{"compound": "Co8FeS8", "space_group": "Fm-3m", "method": "r2SCAN", "Curie Weiss temperature [K]": -13}
{"compound": "Ba3NiTa2O9", "space_group": "P-3m1", "method": "r2SCAN+U", "Curie Weiss temperature [K]": -5.3}
{"compound": "Gd4Se3S4", "space_group": "C2/m", "method": "r2SCAN+rVV10", "Curie Weiss temperature [K]": -20}
{"compound": "Ni2Co(PO4)2", "space_group": "P2_1", "method": "r2SCAN+U", "Curie Weiss temperature [K]": -29}
{"compound": "Zn3Fe2(SeO3)6", "space_group": "P2_1/c", "method": "r2SCAN+U", "Curie Weiss temperature [K]": -75}
{"compound": "Mg3FeSi2O8", "space_group": "P2_1/c", "method": "r2SCAN+U", "Curie Weiss temperature [K]": -2.7}
{"compound": "α1-Cr2P2O7", "method": "r2SCAN+U", "Curie Weiss temperature [K]": -31}
{"compound": "Mg3MnCl8", "space_group": "R-3m", "method": "r2SCAN+U+rVV10", "Curie Weiss temperature [K]": -6.6}
{"compound": "Sr2FeN2", "space_group": "P-1", "method": "r2SCAN", "Curie Weiss temperature [K]": -616}
{"compound": "CsK2PtO2", "space_group": "Pnnm", "method": "r2SCAN+rVV10", "Curie Weiss temperature [K]": 0.87}
{"compound": "SrRhO2", "space_group": "Cmcm", "method": "r2SCAN", "Curie Weiss temperature [K]": 95}
{"compound": "FrVMo2O8", "space_group": "P-3m1", "method": "r2SCAN+U", "Curie Weiss temperature [K]": -13}
{"compound": "Rb3Cd2PdF9", "space_group": "P-3m1", "method": "r2SCAN", "Curie Weiss temperature [K]": -67}
{"compound": "MnSb2F8", "space_group": "C2/m", "method": "r2SCAN+U+rVV10", "Curie Weiss temperature [K]": -2.6}
{"compound": "NbRu4Sn3", "space_group": "I4/mmm", "method": "r2SCAN", "Curie Weiss temperature [K]": 78}
{"compound": "AgIrF5", "space_group": "C2/c", "method": "r2SCAN", "Curie Weiss temperature [K]": -8.0}
{"compound": "Na3Sc2TiS6", "space_group": "C2/m", "method": "r2SCAN", "Curie Weiss temperature [K]": -7.4}
{"compound": "PtRhF6", "space_group": "P-1", "method": "r2SCAN", "Curie Weiss temperature [K]": 52}
{"compound": "Sr2NbMoO6", "space_group": "C2/m", "method": "r2SCAN", "Curie Weiss temperature [K]": -615}
{"compound": "Cs2CuBr4", "space_group": "Pnma", "method": "r2SCAN+U+rVV10", "Curie Weiss temperature [K]": -10}
{"compound": "MgTaF6", "space_group": "P-1", "method": "r2SCAN", "Curie Weiss temperature [K]": 0.54}
{"compound": "Cr2P4O13", "space_group": "P2_1/c", "method": "r2SCAN+U", "Curie Weiss temperature [K]": 2.3}
{"compound": "RbNaOsCl6", "space_group": "C2", "method": "r2SCAN+rVV10", "Curie Weiss temperature [K]": -13}
{"compound": "SrMnSbF", "space_group": "P4/nmm", "method": "r2SCAN", "Curie Weiss temperature [K]": -1950}